Calculated properties

intermetallic Ba$_2$Pd$_4$AuBi$_3$ (space group P-4m2) by AM05 → unit cell volume (10 atoms) 246.8 Å³
TiMo$_2$CrB$_4$ (titanium molybdenum chromium boride) (space group Amm2) by DFT-PBE → unit cell volume (16 atoms) 158.0 Å³
Bi2VO4 (space group P-1) by r²SCAN+U+rVV10 → unit cell volume (Z = 10) 1138 Å³
VIr$_2$Se$_6$ (vanadium iridium selenide) (space group C2/m) by DFT (r2SCAN) → unit cell volume 354.3 Å³, number of atoms in the cell 18
intermetallic Ti$_3$MoCo$_2$ (space group Fmm2) by DFT-PBE → unit cell volume (24 atoms) 345.0 Å³
Mg2ScAl3O8 (space group R-3m) by rigid-ion Morse (force field) → unit cell volume (hexagonal axes, Z = 3) 424.0 Å³
Ni2N (space group P42/mnm) by DFT (r2SCAN) → unit cell volume 57.36 Å³, number of formula units Z 2
CuZn$_4$As$_3$ (copper zinc arsenide) (space group Cm) by r²SCAN+rVV10 → unit cell volume (16 atoms) 295.5 Å³
Ba$_3$YNb$_2$O$_9$ (barium yttrium niobium oxide) (space group P-3m1) by DFT (r2SCAN) → unit cell volume (Z = 1) 220.2 Å³
MgY$_2$Te$_4$ (magnesium yttrium telluride) (space group P-6m2) by PET-OMat-S (machine-learned potential) → unit cell volume (7 atoms) 285.9 Å³, volume per atom 40.84 Å³
Li$_{18}$Sn$_5$Si$_3$ (lithium tin silicide) (space group P3m1) by PET-OMat-S (machine-learned potential) → unit cell volume (26 atoms) 454.7 Å³
Sn2TeSe (space group R-3m) by r²SCAN+rVV10 → unit cell volume (hexagonal axes) 349.4 Å³, number of atoms in the cell 12, volume per atom 29.12 Å³
ZrNbN$_2$ (zirconium niobium nitride) (space group P3m1) by WC → unit cell volume 55.85 Å³, number of atoms in the cell 4
KBiFe$_2$O$_5$ (potassium bismuth iron oxide) (space group Cmc2$_1$) by r²SCAN+rVV10 → unit cell volume (36 atoms) 521.3 Å³
GaI (space group Pnma) by r²SCAN+rVV10 → unit cell volume (8 atoms) 250.8 Å³
HfSnO$_4$ (hafnium tin oxide) (space group P-4m2) by SevenNet-0 (machine-learned potential) → unit cell volume (Z = 1) 69.99 Å³
La3Pb (space group Pm-3m) by DFT (r2SCAN) → unit cell volume (4 atoms) 131.2 Å³
InBPAs (space group R3m) by revPBE+D3 → unit cell volume (hexagonal axes, 12 atoms) 230.4 Å³
Cd3BeSe4 (space group P-43m) by DFT (r2SCAN) → unit cell volume 203.6 Å³, number of formula units Z 1
SrTcO3 (space group Pnma) by DFT (r2SCAN) → unit cell volume 247.4 Å³, number of atoms in the cell 20
LiAgBa$_2$Br$_6$ (lithium silver barium bromide) (space group C2/m) by BEEF-vdW → unit cell volume (20 atoms) 634.0 Å³
Bi$_2$Te$_3$ (bismuth telluride) (space group C2/m) by r²SCAN+rVV10 → unit cell volume (Z = 4) 693.4 Å³
CsHgInF$_6$ (cesium mercury indium fluoride) (space group P312) by PET-MAD-S 1.6 (machine-learned potential) → unit cell volume (9 atoms) 193.8 Å³
Sc$_3$BiN (scandium bismuth nitride) (space group R-3m) by r²SCAN+SOC → unit cell volume (hexagonal axes, Z = 3) 270.6 Å³
intermetallic Ag$_2$In$_3$ (space group P-3m1) by AM05 → unit cell volume (Z = 1) 111.5 Å³
perovskite ScVO$_3$ by DFT (r2SCAN) → unit cell volume 205.0 Å³, number of atoms in the cell 20
AuGa$_{15}$Se$_{40}$ (gold gallium selenide) (space group P1) by r²SCAN+rVV10 → unit cell volume (Z = 1) 1439 Å³
NaAgTe (space group P-6m2) by DFT (r2SCAN) → unit cell volume 85.05 Å³, number of atoms in the cell 3
intermetallic Mg$_2$YZn$_4$ (space group I4/mmm) by DFT (r2SCAN) → unit cell volume 254.6 Å³, number of formula units Z 2
TlKIn$_2$O$_2$ (thallium potassium indium oxide) (space group Cm) by DFT (r2SCAN) → unit cell volume 271.3 Å³, number of atoms in the cell 12, volume per atom 22.61 Å³
intermetallic Cu$_3$Ag$_3$Sn$_2$Bi$_2$ (space group Pm) by r²SCAN+SOC → unit cell volume 202.7 Å³, number of atoms in the cell 10, volume per atom 20.27 Å³
ZnCuTe$_2$ (zinc copper telluride) (space group P4/mmm) by MACE-MPA-0 (machine-learned potential) → unit cell volume (Z = 1) 88.78 Å³